Simulation summary

compound  space group  theory  remark  result
triclinic LiMo₆Cl₁₃  #2  r2SCAN+U  -  conventional cell volume 1068 Å³; number of formula units Z 2; volume per atom 26.70 Å³
VCoAg  Imm2  DFT (PBE)  doubtful  cell volume V 83.68 Å³; number of formula units Z 2; volume per atom 13.95 Å³
Ba2Zn3CdO6  C2  MACE-MPA-0 (machine-learned potential)  -  unit-cell volume (24 atoms) 353.5 Å³
MgZr2Ru  P4/mmm  DFT (PBEsol)  -  unit cell volume 76.28 Å³; number of atoms in the cell 4; volume per atom 19.07 Å³
orthorhombic AlNbO₂Se₂  #65  DFT (PBEsol)  -  unit cell volume 182.9 Å³; number of formula units Z 2
BaRhSiGe2  Fmm2  BEEF-vdW  -  unit cell volume 423.7 Å³; number of atoms in the cell 20
tetragonal strontium dicarbide (SrC₂)  #136  DFT-LDA  -  conventional cell volume (Z = 2) 115.8 Å³
Zr3N4  Fd-3m  PET-MAD-S 1.6 (machine-learned potential)  -  unit cell volume (56 atoms) 758.9 Å³
trigonal AgZnGa  #156  BEEF-vdW  -  volume of the conventional unit cell (3 atoms) 53.20 Å³
rutile-type ZrO2  P42/mnm  WC  -  unit cell volume 76.65 Å³; number of atoms in the cell 6
hexagonal Zn₃BiPAs₂  #187  MACE-MPA-0 (machine-learned potential)  -  conventional cell volume 194.8 Å³; number of atoms in the cell 7
cubic Fe₂RuAl  #216  r2SCAN meta-GGA  -  unit cell volume (Z = 4) 204.0 Å³